CoMo3 (space group Immm), uniaxial [001] strain of +1%, laterally clamped by PBEsol+DMFT => electronic specific heat coefficient Cel/T 26.012 mJ/(mol K²)
Pd3Al (space group Pm-3m) by PBEsol+DMFT => electronic specific heat coefficient Cel/T 5.980 mJ/(mol K²)
CoMnVS4 (space group Cm) by PBEsol+DMFT => electronic specific heat coefficient Cel/T 33.642 mJ/(mol K²)
VNi8 (space group I4/mmm) by PBEsol+DMFT => electronic specific heat coefficient Cel/T 49.527 mJ/(mol K²)
IrCoNi2Al4 (space group Pmmm) by PBEsol+DMFT => electronic specific heat coefficient Cel/T 16.136 mJ/(mol K²)
AlWTiHf2N5 (space group Imm2), uniaxial strain ∥ [010]: -2% by PBEsol+DMFT => electronic specific heat coefficient Cel/T 8.10 mJ/(mol K²)
Zr4CoPdP2 (space group Pm) by PBEsol+DMFT => electronic specific heat coefficient Cel/T 13.736 mJ/(mol K²)
Cs2CuNiAs2 (space group P1) by PBEsol+DMFT => electronic specific heat coefficient Cel/T 10.446 mJ/(mol K²)